Ca5Al2P6 (Pbam) by r2SCAN => volume of the conventional unit cell 571.0 Å³, number of atoms in the cell 26, volume per atom 21.96 Å³
KTiBr3 (Pnma) by r2SCAN+rVV10 => volume of the conventional unit cell (Z = 4) 585.4 Å³
ThPaC2 (R-3m) by r2SCAN => volume of the conventional unit cell (hexagonal axes) 214.0 Å³, number of atoms in the cell 12
AgAu2Zn8 (Immm) by r2SCAN => volume of the conventional unit cell (22 atoms) 342.1 Å³
Ni2Al5 (I4/mmm) by LDA => volume of the conventional unit cell 187.8 Å³, number of formula units Z 2
TiNbCo4 (F-43m) by PBEsol => volume of the conventional unit cell 286.3 Å³, number of atoms in the cell 24
TiNbMo2 (Imm2) by PET-OMat-S (machine-learned potential) => volume of the conventional unit cell 132.0 Å³, number of formula units Z 2
Sr2CuAg3Te4 (C222) by PBEsol => volume of the conventional unit cell 514.8 Å³, number of atoms in the cell 20, volume per atom 25.74 Å³
Pt4Sn (P4/m) by r2SCAN => volume of the conventional unit cell (20 atoms) 322.0 Å³
Ba2In7Sn (P-4m2) by PBEsol => volume of the conventional unit cell (10 atoms) 294.0 Å³
Cu6Sb (P4/mmm) by r2SCAN => volume of the conventional unit cell (Z = 1) 97.30 Å³
Sr2ZnP2 (I4/mmm) by r2SCAN => volume of the conventional unit cell 296.4 Å³, number of atoms in the cell 10